Calculated properties

film of hexagonal Co (10-10) on matlockite-type CaHBr (001) by r²SCAN+rVV10 => shortest interatomic distance across the interface 2.60 Å, interface dipole Δ 1.18 eV